According to r2SCAN, LaFeAl9 (P6_3/mmc) has a CIELAB lightness of 85, an a* value of -2, a color parameter b* of 1 and a colour coordinate C* (CIELAB) of 2.
According to r2SCAN, Sc2TeSe (P-6m2) has a CIELAB lightness of 56, an a* value of 11, a color parameter b* of 4 and a colour coordinate C* (CIELAB) of 12.
At the r2SCAN level, V4Mn5Ru (P4/mmm) shows a CIELAB lightness of 77, an a* value of 0.00, a color parameter b* of -2 and a colour coordinate C* (CIELAB) of 2.
At the r2SCAN+rVV10 level, MgIn4GeSe8 (R3m) shows a CIELAB lightness of 62, an a* value of -1, a color parameter b* of 2 and a colour coordinate C* (CIELAB) of 2.
According to r2SCAN, Ti2NiIr (Fm-3m) has a CIELAB lightness of 72, an a* value of -4, a color parameter b* of -8 and a colour coordinate C* (CIELAB) of 8.
According to r2SCAN, NiRu2Ir3 (C2/m) has a CIELAB lightness of 90, an a* value of 0.00, a color parameter b* of 2 and a colour coordinate C* (CIELAB) of 2.
At the r2SCAN level, Sc4MgAg5 (P4/mmm) shows a CIELAB lightness of 72, an a* value of 4, a color parameter b* of 0.00 and a colour coordinate C* (CIELAB) of 4.
According to r2SCAN, Mg2Pt2Al (C2/c) has a CIELAB lightness of 80, an a* value of -2, a color parameter b* of 9 and a colour coordinate C* (CIELAB) of 10.
At the r2SCAN level, Ba3Pt2Ga4 (C2/m) shows a CIELAB lightness of 76, an a* value of 0.00, a color parameter b* of 6 and a colour coordinate C* (CIELAB) of 7.
At the r2SCAN level, LaAg8Al4 (I4/mmm) shows a CIELAB lightness of 83, an a* value of 0.00, a color parameter b* of 5 and a colour coordinate C* (CIELAB) of 5.
At the r2SCAN level, VW8Mo4 (R-3m) shows a CIELAB lightness of 80, an a* value of 2, a color parameter b* of 2 and a colour coordinate C* (CIELAB) of 3.
According to r2SCAN, Co2PdP (Cmcm) has a CIELAB lightness of 79, an a* value of 1, a color parameter b* of 5 and a colour coordinate C* (CIELAB) of 5.
At the r2SCAN level, Co4Ni4Ir (I4/mmm) shows a CIELAB lightness of 85, an a* value of 1, a color parameter b* of 1 and a colour coordinate C* (CIELAB) of 1.
At the r2SCAN level, Ni5SbP (P4/mmm) shows a CIELAB lightness of 77, an a* value of 3 and a color parameter b* of 5.
At the r2SCAN level, Hf3Pd4P3 (Pnma) shows a CIELAB lightness of 76, an a* value of 0.00, a color parameter b* of 0.00 and a colour coordinate C* (CIELAB) of 0.00.
At the r2SCAN level, Mg2Co3Ni (R-3m) shows a CIELAB lightness of 83, an a* value of 2, a color parameter b* of 2 and a colour coordinate C* (CIELAB) of 3.